Simulation summary

formula	space group	theory	volume [Å³ per atom]
Y$_{2}$NbRu$_{3}$	Cmmm, no. 65	r2SCAN	18
Hf2S	P-3m1	r2SCAN	19
CsIn3O5	Pmmm	r2SCAN	16
MnP2O5F2	C2	r2SCAN+U	16